Formula & Symmetry & Method & Result \\
\hline
La$_{4}$NbAs$_{2}$Te & P2/m & DFT (r2SCAN) & unit-cell volume (8 atoms) 247.2 Å³ \\
ScHf$_{2}$NbO$_{8}$ & I$\bar{4}$ & DFT (r2SCAN) & unit-cell volume (24 atoms) 263.6 Å³ \\
Pd$_{3}$SnTe & Pmmn & r2SCAN+rVV10 & unit-cell volume 188.9 Å³; number of atoms in the cell 10 \\
MoP$_{3}$S$_{2}$ & P$\bar{3}$m1 & r2SCAN+rVV10 & unit-cell volume (Z = 2) 234.6 Å³ \\
BaZnCl$_{4}$ & Pbcn & r2SCAN+D4 & unit-cell volume 678.6 Å³; number of formula units Z 4 \\
LaAlTa$_{2}$O$_{8}$ & Imm2 & DFT (PBEsol) & unit-cell volume 313.1 Å³; number of atoms in the cell 24; volume per atom 13.05 Å³ \\
InGa$_{2}$Bi$_{3}$ & P3m1 & DFT (PBEsol) & unit-cell volume 202.6 Å³; number of formula units Z 1 \\
Cd$_{3}$O$_{2}$S & P$\bar{3}$m1 & MACE-MPA-0 (machine-learned potential) & unit-cell volume (Z = 1) 94.92 Å³ \\
CaV$_{4}$CoInSi & Cmcm & DFT (r2SCAN) & unit-cell volume 2186 Å³; number of atoms in the cell 128 \\
LiInPI & R3m & PET-OMat-S (machine-learned potential) & unit-cell volume (hexagonal axes, 12 atoms) 319.4 Å³ \\
SnSiS$_{4}$ & P$\bar{3}$m1 & MACE-MPA-0 (machine-learned potential) & unit-cell volume 595.4 Å³; number of formula units Z 2 \\
NdTeCl & P4/nmm & DFT (PBE) & unit-cell volume (6 atoms) 165.8 Å³ \\
CsNaZnO$_{2}$ & C2/c & PBEsol+D3(BJ) & unit-cell volume (20 atoms) 317.2 Å³; volume per atom 15.86 Å³ \\
LaAu$_{2}$ & Cmmm & DFT (r2SCAN) & unit-cell volume 145.4 Å³; number of atoms in the cell 6 \\
Pd$_{3}$Se$_{2}$ & R32 & r2SCAN+rVV10 & unit-cell volume (hexagonal axes) 279.0 Å³; number of formula units Z 3 \\
HfW$_{2}$N$_{3}$ & R32 & DFT (r2SCAN) & unit-cell volume (hexagonal axes) 382.8 Å³; number of atoms in the cell 36; volume per atom 10.63 Å³ \\